Calculated properties

r²SCAN+rVV10 with HSE06 band edges predicts that the Cu3Au (111)/1L WSi2N4 contact (remark: this method failed a lab check: a barrier's change between two contacts, against spectra) has an electron barrier height of 1.37 eV and a hole barrier height of 1.33 eV. r²SCAN+rVV10 with HSE06 band edges gives the 1T-TaS2/1L MoS2 contact (remark: this method failed a lab check: a barrier's change between two contacts, against spectra) an electron barrier height of 1.059 eV and a hole barrier height of 1.019 eV. r²SCAN+rVV10 with HSE06 band edges gives the Cu (111)/paratellurite-structured TeO2 (101) interface an electron barrier height of 1.52 eV. r²SCAN+rVV10 with HSE06 band edges predicts that the Ag (001)/rock salt-structured KCl (001) interface has an electron barrier height of 2.59 eV.